DFT results

r2SCAN run on HfTi3Sb2 in Pmc21 finished: energy above hull = 24 meV/atom, cohesive energy = 4.80 eV/atom, states at Fermi level = 0.68 per eV per atom, unenhanced Sommerfeld coefficient = 9.60 mJ/(mol K²), density = 8.03 g/cm³, formation energy with spin-orbit coupling = -0.544 eV/atom
r2SCAN run on Fe5CoRh2 in I4/mmm finished: energy above hull = 2 meV/atom, cohesive energy = 5.07 eV/atom, states at Fermi level = 0.21 per eV per atom, unenhanced Sommerfeld coefficient = 3.84 mJ/(mol K²), density = 9.05 g/cm³
r2SCAN run on Sr5Pb3 in I4/mcm finished: energy above hull = 12 meV/atom, cohesive energy = 2.89 eV/atom, states at Fermi level = 0.23 per eV per atom, unenhanced Sommerfeld coefficient = 4.40 mJ/(mol K²), density = 5.62 g/cm³, formation energy with spin-orbit coupling = -0.729 eV/atom
r2SCAN run on Cu3Mo2O8(OH)2 in P-1 finished: isochoric heat capacity (50 K) = 60 J/(mol K), isochoric heat capacity (100 K) = 139 J/(mol K), isochoric heat capacity (200 K) = 240 J/(mol K), isochoric heat capacity (298 K) = 296 J/(mol K), isochoric heat capacity (600 K) = 367 J/(mol K), isochoric heat capacity (1000 K) = 394 J/(mol K)
PBEsol+DMFT run on RuNi5Cu2 in P-6m2, at 10 gigapascals (remark: doubtful: differences from other cells or methods may come from unequal k-meshes, smearings or other settings) finished: electronic heat capacity coefficient γ = 106.16 mJ/(mol K²)
PBEsol+DMFT at 600 K with a fixed double counting run on NiZn3 in Pm-3m finished: magnetic ions' share of the states at the poorer edge of the gap by DMFT, taken as 0 if there is no gap or a wide band sets it = 0.00 %, electronic heat capacity coefficient by DMFT = 3.6 mJ/(mol K²)
r2SCAN run on amorphous Co42Fe39B19 (at.%) (remark: a learned potential made the glass) finished: vibrational entropy at 300 K = 2.99 k_B per atom, zero-point energy = 48.2 meV/atom
r2SCAN run on platinum(II) sulfide (PtS) in P42/m finished: vibrational entropy (50 K) = 5.6 J/(mol K), vibrational entropy (100 K) = 17.4 J/(mol K), vibrational entropy (200 K) = 38.6 J/(mol K), vibrational entropy (298 K) = 55.0 J/(mol K), vibrational entropy (600 K) = 87.2 J/(mol K), vibrational entropy (1000 K) = 112.2 J/(mol K); vs observed: PtS (cooperite, P42/mmc): standard entropy 13.16 cal/(mol K) (298.15 K)
r²SCAN+U run on BaCr2(P2O7)2 in P-1 finished: isochoric heat capacity (50 K) = 44 J/(mol K), isochoric heat capacity (100 K) = 124 J/(mol K), isochoric heat capacity (200 K) = 250 J/(mol K), isochoric heat capacity (298 K) = 332 J/(mol K), isochoric heat capacity (600 K) = 447 J/(mol K), isochoric heat capacity (1000 K) = 491 J/(mol K)
r2SCAN run on UPt4Ge12 in Im-3 finished: energy above hull = 24 meV/atom, cohesive energy = 4.72 eV/atom, states at Fermi level = 0.51 per eV per atom, unenhanced Sommerfeld coefficient = 20.4 mJ/(mol K²), density = 9.78 g/cm³, formation energy with spin-orbit coupling = -0.318 eV/atom; vs observed: Sommerfeld coefficient 156.1 mJ/(mol K²) (filled skutterudite, fit including spin-fluctuation term, low-temperature specific heat)
r²SCAN, quasi-harmonic to first order, at constant pressure, with the electrons' part, if any run on Mg4CdS5 in P3m1 finished: heat capacity at constant pressure at 300 K by r2SCAN = 222 J/(mol K)
PET-OMAD-S (machine-learned potential) run on EuGe2-type calcium disilicide (CaSi2) finished: lowest optical phonon at the zone centre (negative if imaginary) = 186.5 cm⁻¹, mean linear thermal expansion coefficient at 300 K = 13.29 10⁻⁶/K, mean Grüneisen parameter at 300 K = 1.144, heat capacity at constant pressure at 300 K = 67.50 J/(mol K), entropy at 298.15 K = 83.82 J/(mol K)
r2SCAN run on VFe6Pd12 in R-3 finished: energy above hull = 38 meV/atom, cohesive energy = 4.46 eV/atom, states at Fermi level = 0.61 per eV per atom, unenhanced Sommerfeld coefficient = 27.4 mJ/(mol K²), density = 10.26 g/cm³
r2SCAN run on Pd4CuGaP in P4/mmm finished: energy above hull = 23 meV/atom, cohesive energy = 4.27 eV/atom, states at Fermi level = 0.35 per eV per atom, unenhanced Sommerfeld coefficient = 5.74 mJ/(mol K²), density = 9.74 g/cm³
r2SCAN run on MgRhCuAg in F-43m finished: energy above hull = 92 meV/atom, cohesive energy = 3.62 eV/atom, states at Fermi level = 0.23 per eV per atom, unenhanced Sommerfeld coefficient = 2.12 mJ/(mol K²), density = 8.54 g/cm³
r2SCAN run on Cu4P in I-42m finished: energy above hull = 86 meV/atom, cohesive energy = 3.78 eV/atom, states at Fermi level = 0.19 per eV per atom, unenhanced Sommerfeld coefficient = 2.20 mJ/(mol K²), density = 7.37 g/cm³
r2SCAN run on CaPdAgGe2 in I-4m2 finished: energy above hull = 44 meV/atom, cohesive energy = 3.86 eV/atom, states at Fermi level = 0.42 per eV per atom, unenhanced Sommerfeld coefficient = 5.00 mJ/(mol K²), density = 6.81 g/cm³
r²SCAN+rVV10 run on C8H18Cl4Si2 in P-1 finished: isochoric heat capacity (50 K) = 90 J/(mol K), isochoric heat capacity (100 K) = 166 J/(mol K), isochoric heat capacity (200 K) = 266 J/(mol K), isochoric heat capacity (298 K) = 333 J/(mol K), isochoric heat capacity (600 K) = 490 J/(mol K), isochoric heat capacity (1000 K) = 611 J/(mol K)
r2SCAN run on MoFe14Si in Cmmm finished: energy above hull = 59 meV/atom, cohesive energy = 4.74 eV/atom, states at Fermi level = 0.60 per eV per atom, unenhanced Sommerfeld coefficient = 22.6 mJ/(mol K²), density = 7.93 g/cm³
a learned potential, quasi-harmonic to first order, at constant pressure, on a structure that the potential relaxed and DFT didn't run on Hf2GaSb3 in P-4m2 finished: heat capacity at constant pressure at 300 K by a learned potential = 147.0 J/(mol K)
r2SCAN run on Ta3Rh in P4/mmm finished: energy above hull = 75 meV/atom, cohesive energy = 7.62 eV/atom, states at Fermi level = 0.73 per eV per atom, unenhanced Sommerfeld coefficient = 6.92 mJ/(mol K²), density = 15.87 g/cm³, formation energy with spin-orbit coupling = -0.295 eV/atom
r2SCAN run on Ti3Se3S in P63/m finished: energy above hull = 0.0 meV/atom, cohesive energy = 4.98 eV/atom, states at Fermi level = 0.29 per eV per atom, unenhanced Sommerfeld coefficient = 4.69 mJ/(mol K²), density = 4.73 g/cm³
r2SCAN run on SrMg3TiN4 in Cm finished: vibrational entropy (50 K) = 7.2 J/(mol K), vibrational entropy (100 K) = 32.4 J/(mol K), vibrational entropy (200 K) = 97.2 J/(mol K), vibrational entropy (298 K) = 156.6 J/(mol K), vibrational entropy (600 K) = 289.8 J/(mol K), vibrational entropy (1000 K) = 398.7 J/(mol K)
r2SCAN run on CaZnOSe in P63mc finished: isochoric heat capacity (50 K) = 23.6 J/(mol K), isochoric heat capacity (100 K) = 52.8 J/(mol K), isochoric heat capacity (200 K) = 79.2 J/(mol K), isochoric heat capacity (298 K) = 88.8 J/(mol K), isochoric heat capacity (600 K) = 96.8 J/(mol K), isochoric heat capacity (1000 K) = 98.8 J/(mol K)
r2SCAN run on Co2Zn3Si in Fd-3m finished: energy above hull = 8 meV/atom, cohesive energy = 3.29 eV/atom, states at Fermi level = 0.26 per eV per atom, unenhanced Sommerfeld coefficient = 3.72 mJ/(mol K²), density = 7.73 g/cm³
r2SCAN run on Zr2Ni3Sn2 in R3m finished: energy above hull = 82 meV/atom, cohesive energy = 5.12 eV/atom, states at Fermi level = 0.42 per eV per atom, unenhanced Sommerfeld coefficient = 6.93 mJ/(mol K²), density = 8.31 g/cm³, formation energy with spin-orbit coupling = -0.566 eV/atom
PBEsol+DMFT run on Co4AuSn5 in P4/mmm finished: electronic heat capacity coefficient γ = 44.77 mJ/(mol K²)
r2SCAN run on BaGa2As2O7 in R32 finished: vibrational entropy (50 K) = 43 J/(mol K), vibrational entropy (100 K) = 108 J/(mol K), vibrational entropy (200 K) = 216 J/(mol K), vibrational entropy (298 K) = 300 J/(mol K), vibrational entropy (600 K) = 479 J/(mol K), vibrational entropy (1000 K) = 624 J/(mol K)
r²SCAN+rVV10 run on MgSn3Se4 in R-3m finished: isochoric heat capacity (50 K) = 105.6 J/(mol K), isochoric heat capacity (100 K) = 164.0 J/(mol K), isochoric heat capacity (200 K) = 189.6 J/(mol K), isochoric heat capacity (298 K) = 195.2 J/(mol K), isochoric heat capacity (600 K) = 198.4 J/(mol K), isochoric heat capacity (1000 K) = 199.2 J/(mol K)
r²SCAN+U run on FrTi3F9 in C2/m finished: energy above hull = 0.0 meV/atom, states at Fermi level = 0.23 per eV per atom, unenhanced Sommerfeld coefficient = 7.2 mJ/(mol K²), density = 4.35 g/cm³, formation energy with spin-orbit coupling = -3.538 eV/atom
PBEsol+DMFT run on Ti3NbCo4 in R-3m finished: electronic heat capacity coefficient γ = 29.520 mJ/(mol K²)
r²SCAN, quasi-harmonic to first order, at constant pressure, with the electrons' part, if any run on YRuO4 in P21/c finished: heat capacity at constant pressure at 300 K by r2SCAN = 115.8 J/(mol K)